Within DFT (r2SCAN), Cd1 Pt7 [Fm3̄m] is found to have a ΔH_f of -0.14 eV/atom.
A dilute Zr solute on Ta's site in θ-TaN [P-6m2] was studied in DFT (r2SCAN) (remark: with a chemical potential of -1.59 eV for the replaced atom), where its solution energy referenced to the solute's elemental chemical potential equals -1.73 eV.
H6 Li2 Pd1 [Fm3̄m] was studied in HSE06+BSE, where its n at 589 nm including e–h interaction equals 2.422.
Co1 Gd7 I12 [P1] was studied in r²SCAN+rVV10, where its bulk modulus equals 24 GPa.
Within DFT (r2SCAN), CaAl7 [Fm-3m] is found to have an average net Bader charge per Ca atom of 1.08 e and an average net Bader charge per Al atom of -0.15 e.
the CaO(100) (Fm3̄m)/BaS₃(001) (P4̄2₁m) heterojunction was studied in r²SCAN+rVV10 with HSE06 band edges, where its VBM of CaO relative to BaS₃ equals 0.994 eV and its CBM of CaO relative to BaS₃ equals 3.85 eV.
C₁₂H₂₁NO₂ [Cc] was studied in r²SCAN+rVV10, where its m_h* at 2° from [101̄] equals 4.0 m_e and its hole effective mass along the b axis equals 12 m_e.
Ag2 Al1 S4 Sn1 [I4̄] was studied in DFT (r2SCAN), where its calculated E_g (with SOC) equals 0.00 eV.
chalcopyrite copper aluminum disulfide was studied in PET-OMAD-S (machine-learned potential), where its ΔH_f equals -0.84 eV/atom.
Ca4Rh [I41/amd] was studied in DFT (r2SCAN), where its minimum Ca–Rh interatomic distance equals 2.78 Å.
Hf1 S2 Se4 Zr2 [P3m1] was studied in revTPSS, where its electron effective mass m* equals 0.51 m_e.
Ni2 Pt8 Rh3 [P1̄] was studied in DFT (r2SCAN), where its DOS at the Fermi level (SOC included) equals 1.20 per eV per atom and its cohesion energy calculated with SO coupling equals 5.13 eV/atom.
In1 Se8 Ta4 [F4̄3m] was studied in hybrid DFT (HSE06), where its maximum magnitude of the atomic-sphere moment μ(Ta) equals 0.14 μB.
Al1 Ba2 S5 Sc1 [Cmc2₁] was studied in r²SCAN+rVV10, where its bulk-to-shear modulus ratio equals 1.90, its speed of sound (longitudinal) equals 4.74 km s⁻¹, its shear-wave speed c_s equals 2.64 km s⁻¹, its mean sound velocity v_m equals 2.93 km s⁻¹, its Debye characteristic temperature equals 300 K and its κ_L,min equals 0.65 W/(m·K).
Pt(111) on a TiO2-terminated BaTiO₃(001) substrate was studied in r²SCAN+rVV10 (remark: this method failed a lab check: a work of adhesion's change between two substrates), where its interfacial work of separation equals 1.36 J m-2, its min(W_sep, 2γ_metal) equals 1.36 J m-2 and its wetting angle equals 111 degrees.
Within DFT (r2SCAN), O4 S3 Sc4 [Amm2] is found to have an average net Bader charge per Sc atom of 2.04 e, an average net Bader charge per O atom of -1.35 e and an average net Bader charge per S atom of -0.92 e.